First-principles data

Formula; Symmetry; System; Method; Median group velocity of heat-carrying phonons along the direction of highest thermal conductivity [km/s]; Median lifetime of the phonons responsible for heat conduction along the easiest heat-flow direction [ps]
Ca3BiO3Cl3; Pnma, orthorhombic; at 300 K; DFT-r2SCAN; 1.4; 1.3
Ca2HfO4; Pbam, orthorhombic; at 600 K; DFT-r2SCAN; 2.9; 2.6
FeS; Cmme, orthorhombic; at 600 K; r²SCAN+rVV10; 3.1; 7.9
InGaVF6; P312, trigonal; at 300 K; r²SCAN+U; 1.3; 1.2